DFT results

MACE-MPA-0 (machine-learned potential) run on C1 Ga1 Rh3 in Pm3̄m, cubic finished: volume = 13 Å3/atom
r2SCAN run on CaAgGe2O6 in C2/c finished: principal component of the electric field gradient at the silver site = -4.01 ×10²¹ V/m², (Vxx − Vyy)/Vzz at the Ag site = 0.79, principal component of the electric field gradient at the calcium site = 0.94 ×10²¹ V/m², (Vxx − Vyy)/Vzz at the Ca site = 0.90, absolute value of eQV_zz/h at the calcium nucleus = 0.928 MHz, highest nuclear quadrupole resonance frequency of calcium = 0.181 MHz
r2SCAN shifted to the HSE06 gap run on Am1 F8 Fr3 in I4/mmm, tetragonal finished: ordinary-ray index of refraction at a wavelength of 589 nm = 1.69, refractive index nc at 589 nm = 1.71
r2SCAN run on F5 Ra1 Y1 in C2/c, monoclinic finished: mean Bader basin volume V_Bader of Ra = 26.6 Å^3, mean Bader basin volume V_Bader of Y = 11.8 Å^3, mean Bader basin volume V_Bader of F = 14.3 Å^3